First-principles data

Calculations on the tetragonal Ba2ZrO4(001)/cubic germanium telluride (100) interface with r²SCAN+rVV10 yield an ideal work of separation of 0.77 J/m², a minimum distance across the interface d_min of 2.01 Å and a dipole-induced potential shift at the interface of -3.94 eV. Calculations on IrAsP in P21/c, No. 14 with r²SCAN + spin-orbit coupling (remark: The undoped crystal's own electrons and holes change the coefficient by 10 μV/K or more up to 10¹⁸ per cm³ at 900 K, and the second set's often at heavier doping and lower temperature too. Those values hang on the gap, and on giving electrons and holes the same relaxation time. r2SCAN usually makes a gap too narrow. HSE06 gives these bands a gap of 1.30 eV) yield an intrinsic carrier concentration ni at T = 600 K of 1e+16 per cm³ and an intrinsic carrier concentration ni at T = 900 K of 4.5e+17 per cm³. With r2SCAN, we obtain for the (01-13) surface of Fe3Co4Ge2 in P-3m1 a work function of 4.74 eV. Calculations on TiVSe3 in R-3, No. 148 with r2SCAN yield an elastic constant C11 of 122 GPa, an elastic constant C12 of 39.6 GPa, an elastic constant C13 of 52.3 GPa, an elastic constant C33 of 125 GPa, an elastic constant C44 of 64.7 GPa and an elastic constant C14 of -8.4 GPa. Calculations on electrons in BaMg5Sb4 in P-3m1 with HSE06 + spin-orbit coupling yield a maximum PF/τ at room temperature of 12 ×10¹⁰ W/(m K² s), a maximum PF/τ at 600 K of 31 ×10¹⁰ W/(m K² s) and a maximum PF/τ at 900 K of 50 ×10¹⁰ W/(m K² s). Calculations on Co2Zn2Ge in P-3m1, No. 164 (-0.8% uniaxial strain parallel to [11-20]) with HSE06 yield a lowest optical phonon frequency at Γ (imaginary shown as negative) of 118.4 cm⁻¹. Calculations on the Al(Zn) defect in ordered Cd0.5Zn0.5Te in I-42d, No. 122 with HSE06 yield a (+/0) donor level above the valence band of 1.86 eV and a (+/0) donor level below the conduction band of 0.01 eV. With r²SCAN+rVV10, we obtain for Rb4NaCe3Se8 in R-3m, No. 166 a volume per atom of 31.7 A^3/atom. With vdW-DF-cx, we obtain for MnV3Se8 in P-3m1 (remark: doubtful: it includes the strain energy of another functional's geometry) an E_mix (ref. MnSe2 and VSe2, both P-3m1) of 18.30 meV/atom. Calculations on CoPdNi4 in C2/m, No. 12 (-3% uniaxial strain parallel to [100]) with r2SCAN yield a volume per atom of 11.4 A^3/atom. With r²SCAN+rVV10, we obtain for C9H13NO3 in P-1 an EFG tensor eigenvalue Vzz for N of -7.24 ×10²¹ V/m², an electric field gradient asymmetry η at the nitrogen nucleus of 0.16, a magnitude of the N quadrupole coupling constant of 3.58 MHz and a highest nuclear quadrupole resonance frequency of nitrogen of 2.83 MHz. Calculations on BaRh2As2 in C2/c, No. 15 with r2SCAN yield an ε2 at 3 eV excluding the intraband (Drude) term of 9.1 and an ε2 at 5 eV excluding the intraband (Drude) term of 6.4. Calculations on KAlS4 in P-1, No. 2 with r²SCAN+rVV10 yield an electron effective mass for density of states calculations of 3.6 m_0, an effective density of states in the conduction band at room temperature of 1.7e+20 per cm³, a splitting between the lowest and second-lowest conduction bands of 0.47 eV, a mh* of 2.6 m_0, a mh* (DOS) of 2.9 m_0 and an effective density of states for holes at room temperature of 1.2e+20 per cm³. With MS-B86bl, we obtain for Nb2CoIrSi2 in P-4m2, No. 115 (m/n superlattice, m = 1, n = 1) (remark: doubtful) an electron effective mass of 0.22 m_0. Calculations on C13H16O3 in P21, No. 4 with r²SCAN+rVV10 yield an electron effective mass of 15.00 m_0. With r2SCAN, we obtain for LaNiCuSn2 in P4/nmm an EFG tensor eigenvalue Vzz for La of 2.90 ×10²¹ V/m², an electric field gradient asymmetry η at the lanthanum nucleus of 0.00, a magnitude of the La quadrupole coupling constant of 14.4 MHz, a highest nuclear quadrupole resonance frequency of lanthanum of 3.10 MHz, an EFG tensor eigenvalue Vzz for Ni of -0.48 ×10²¹ V/m² and an electric field gradient asymmetry η at the nickel nucleus of 0.00.